Crystal, Symmetry, System, Functional, Result, observed
NaMgBO3, P-1, -, DD-r2SCANH, computed Eg 8.3 eV, -
MnGeO, No. 31, -, r2SCAN, single-crystal elastic constant C44 59.4 GPa; single-crystal elastic constant C55 53.5 GPa; single-crystal elastic constant C66 36.0 GPa, -
YSc4AlN6, No. 156, -, HSE06, unit-cell parameter a 3.179 Å; unit-cell parameter c 15.50 Å; crystal density 4.648 g/cm3; nearest-neighbor distance averaged over all atoms 2.228 Å; Al–neighbour distance averaged over the 6 closest atoms 2.149 Å, -
CaNb6Sn6, No. 191, -, r2SCAN, ΔHf -0.3 eV atom⁻¹, -
Zr2TaCN, No. 5, -, MACE-MPA-0 (machine-learned potential), bulk modulus K 205 GPa, -
V2WSi2, P4/mbm, -, r2SCAN, single-crystal elastic constant C11 409 GPa; single-crystal elastic constant C12 187 GPa; single-crystal elastic constant C13 138 GPa; single-crystal elastic constant C33 305 GPa; single-crystal elastic constant C44 141 GPa; single-crystal elastic constant C66 135 GPa, -
Eu2H3I, No. 164, -, PBEsol+U, largest atomic spin magnetic moment 6.729 μ_B, -
Ca2PtZn2P3, No. 194, -, r2SCAN, crystal density 5.33 g/cm3; energy above the lowest-energy combination of other phases 22 meV/atom; E_coh 3.86 eV atom⁻¹; electronic DOS g(EF) 0.17 per eV per atom, -
LiTiPb2O6, No. 146, "ε_[1-100] = +1.5%, uniaxial", PBEsol, "average DOS within approximately ±0.2 eV of the Fermi level 0.282 states/eV per atom; E_strain 1.089 meV/atom; uniaxial stress (+ tensile, − compressive) 2.013 GPa", -
CuAu4, No. 139, -, r2SCAN, computed fundamental gap including spin–orbit effects 0.00 eV, -
BaGd2PtO5, No. 127, for T = 600 K, r2SCAN, median MFP of heat-carrying phonons 3.3 nm; median vg (heat carriers) 2.4 km/s; median phonon lifetime (heat-carrying modes) 1.8 ps, -
Ca4Sb2S, No. 122, -, r2SCAN+rVV10, formation energy relative to the convex hull 68 meV/atom; E_coh 4.02 eV atom⁻¹; crystal density 3.71 g/cm3; spin-orbit-corrected formation energy per atom -1.512 eV atom⁻¹, -
NaTaB4, No. 191, -, "the bands' velocities (r2SCAN, with PBEsol's spin-orbit correction)", r2SCAN plasma energy including any spin-orbit correction 2.92 eV, -
GaP0.5As0.5/AlSb0.125As0.875 heterojunction on a (001) GaAs0.875P0.125 substrate, -, -, HSE06+SOC, Ec(AlAs0.875Sb0.125) - Ec(GaAs0.5P0.5) -0.316 eV; Ev(GaAs0.5P0.5) - Ev(AlAs0.875Sb0.125) 0.087 eV; computed Eg(GaAs0.5P0.5) 1.809 eV; computed Eg(AlAs0.875Sb0.125) 1.580 eV, -
hematite (Fe2O3), -, (11-20) surface, r2SCAN+U, γ_surf 1.5 J/m2, Fe2O3 (R-3c): mean surface energy = 1.35 J/m² (300 K)
PrMoN2, No. 62, -, r2SCAN, ΔHf -1.1 eV atom⁻¹, -
CuGaSn, R-3m, -, r2SCAN, Sn 5s orbital occupancy per atom 1.5; occupied Sn 5s band center relative to the Fermi level -7.32 eV; Sn 5p orbital occupancy per atom 2.6; occupied Sn 5p band center relative to the Fermi level -3.65 eV, -
InSnSb2, No. 166, -, HSE06, average DOS within approximately ±0.4 eV of the Fermi level 0.444 states/eV per atom, -
YAu3Al2, No. 65, -, r2SCAN, bulk modulus K 124 GPa, -
Ga2TeSe, R3m, +1.5% biaxial strain in the (0001) plane, optB88-vdW, V/N 29 Å^3/atom, -
VPt9Sn2, P4/mmm, -, r2SCAN, computed Eg 0.0 eV, -
orthorhombic BaBr2(101) with an orthorhombic La4O4Se3(110) overlayer, -, -, r2SCAN+rVV10, W_sep 0.99 J/m2; shortest interfacial contact distance 2.43 Å; interface dipole Δ -1.02 eV, -
Mg3SiO4F2 norbergite, -, for T = 600 K, r2SCAN, median MFP of heat-carrying phonons 15 nm; median vg (heat carriers) 4.4 km/s; median phonon lifetime (heat-carrying modes) 2.8 ps, -
La2MgGaN, No. 123, -, r2SCAN, nitrogen electric field gradient (Vzz) 4.00 ×10²¹ V/m²; η of the EFG at N 0.00; absolute value of the nuclear quadrupole coupling constant of nitrogen 1.98 MHz; max. NQR freq. (N) 1.48 MHz, -
BaAgScS3, No. 62, Mn_{Sc} center, r2SCAN with HSE06 band edges, acceptor level (-/0) above Ev 0.52 eV; acceptor level (-/0) below Ec 1.36 eV, -
16H polytype of CdI2, No. 186, -, r2SCAN+rVV10, ΔHf -0.7 eV atom⁻¹, CdI2 (phase not stated): formation enthalpy = -48.4 kcal/mol (298 K)
ReGaSi, P4/nmm, -, r2SCAN, "single-axis rms displacement u_rms (Re, 298 K) 0.045 Å; single-axis rms displacement u_rms (Ga, 298 K) 0.065 Å; single-axis rms displacement u_rms (Si, 298 K) 0.057 Å", -
Pd2AuAgSn4, No. 164, -, r2SCAN, ΔHf -0.3 eV atom⁻¹, -
Ca3Ce2PuP6, No. 12, -, r2SCAN, computed Eg 0.5 eV, -
Ca2LaAg4, Immm, -, r2SCAN, computed Eg 0.0 eV, -
V2O2(CN2), No. 164, -, r2SCAN+SOC, total spin magnetisation (μ₀M_spin) 0.66 T, -
KGdP4O12, No. 15, for T = 300 K, r2SCAN, cubic-to-harmonic force ratio in percent at classical thermal displacements 13; four-phonon scattering as a percentage of all scattering of heat-carrying phonons 17; coherence contribution to lattice thermal conductivity in percent 33, -